Computed values

formula	symmetry	case	functional	frequency below which heat is carried (50%) [cm-1]	frequency below which heat is carried (90%) [cm-1]
orthorhombic HoSI	#59	at 600 K	r2SCAN+rVV10	56	236